Calculated properties

Tl2CaTe2 [P-3m1, no. 164] by r²SCAN+rVV10 -> magnetic moment per formula unit 0.00 μB
AgCu7In8S16 [I-4, no. 82] by r²SCANh -> magnetic moment per formula unit 0.00 μB
SrScAs [I4/mmm, no. 139] by r²SCAN+rVV10 -> magnetic moment per formula unit 0.8 μB
NiAs-type ZrTe [P63/mmc] by r²SCAN+rVV10 -> magnetic moment per formula unit 0.00 μB
ZnCrP2O7 [P-1, no. 2] by r²SCAN+U -> magnetic moment per formula unit 0.00 μB
VSbO4 [Pmn21] by r2SCAN -> magnetic moment per formula unit 0.00 μB
NaAmIrH6 [F-43m] by r2SCAN -> magnetic moment per formula unit 7.00 μB
barium monoxide [F-43m, no. 216] by r2SCAN -> magnetic moment per formula unit 0.00 μB